First-principles data

formula	space group	theory	maximum local magnetic moment [Bohr magnetons]	magnetic polarization J [T]	energy advantage of parallel spin alignment over the best alternative arrangement [meV per magnetic atom]
CaFe2O2S2	C2/c	DFT (r2SCAN)	3.29	0.00	-492